Task: estimate the r²SCAN result for FeCo₃ (space group P2/m, #10).
Answer: net magnetic moment per formula unit 8.62 μB

Task: estimate the r²SCAN+U result for σ-Ni₂P₂O₇ (space group P2₁/c, #14).
Answer: net magnetic moment per formula unit 0.00 μB

Q: What does r²SCAN+U give for LiNiFeO₃ (space group Imm2, #44)?
A: The net magnetic moment per formula unit is 0.00 μB.

Q: What does r²SCAN give for NH₄Cl (space group P4̄3m, #215)?
A: The net magnetic moment per formula unit is 0.00 μB.

Task: estimate the GGA-PBE result for Cs₃TaTe₄ (space group R3c, #161).
Answer: net magnetic moment per formula unit 0.00 μB

Task: estimate the r²SCAN+D4 result for Li₂Ag₄Te₃ (space group P2₁/c, #14).
Answer: net magnetic moment per formula unit 0.00 μB

Task: estimate the rev-vdW-DF2 result for GeSb₃Te₆ (space group R3, #146).
Answer: net magnetic moment per formula unit 0.00 μB

Task: estimate the r²SCAN result for HfMo2Ga4 (space group I4/mmm).
Answer: net magnetic moment per formula unit 0.00 μB

Q: What does r²SCAN give for Cr₂PCl (space group P4mm, #99)?
A: The net magnetic moment per formula unit is 0.00 μB.

Task: estimate the r²SCAN result for V₆CoRh (space group Pm3̄, #200).
Answer: net magnetic moment per formula unit 0.00 μB

Task: estimate the r²SCAN result for CsLiSn₂ (space group Fd3̄m, #227).
Answer: net magnetic moment per formula unit 0.00 μB

Q: What does r²SCAN+rVV10 give for RbAmS₄ (space group P4/nbm, #125)?
A: The net magnetic moment per formula unit is 6.0 μB.

Q: What does GGA-PBEsol give for Co₃Zn₄ (space group R3̄m, #166)?
A: The net magnetic moment per formula unit is 3.40 μB.

Task: estimate the r²SCAN+U result for YbCoGaO₄ (space group R3m, #160).
Answer: net magnetic moment per formula unit 0.00 μB

Q: What does LAK give for CdMnO₂ (space group R3̄m, #166) (remark: not the ground state)?
A: The net magnetic moment per formula unit is 5.00 μB.

Q: What does r²SCAN give for BaHg₂P₂ (space group I4₁/amd, #141)?
A: The net magnetic moment per formula unit is 0.00 μB.